Compound	Space group	Method	Remark	Magnetic moment per formula unit [μB]
Cs2Tl2V3F13	#123	r2SCAN+U	-	0.00
Ag2CuZnCl6	#1	r2SCAN	-	1.0
CaTiRhAgBi3	#129	r2SCAN	-	0.00
NiGeSb	R-3m	r2SCAN	-	0.00
hafnium germanate	#88	HSE06	-	0.00
Ca2IrGaO6	C2/m	r2SCAN	other calculations of this phase find no net moment	2.0
CuMgMn3O8	C2/m	r2SCAN	-	0.00
pyrite-type rhodium ditelluride	-	PBEsol	-	0.00